First-principles data

Q: What does PET-MAD, harmonic, on a structure that the potential relaxed and DFT didn't give for tetragonal ThBiPo [#129]?
A: The first phononic band gap edge ratio from a machine-learned interatomic potential (upper/lower, 1 when there is no gap) is 1, the zero-point energy from a machine-learned potential is 15.4 meV per atom and the MLIP vibrational entropy S$_{vib}$ at 298 K is 147.9 J/(mol K).

Task: estimate the a learned potential, harmonic, on a structure that the potential relaxed and DFT didn't result for orthorhombic sodium zinc phosphate (NaZnPO4) [#63].
Answer: first phononic band gap edge ratio from a machine-learned interatomic potential (upper/lower, 1 when there is no gap) 1.02, zero-point energy from a machine-learned potential 83.3 meV per atom and MLIP vibrational entropy S$_{vib}$ at 298 K 128.1 J/(mol K)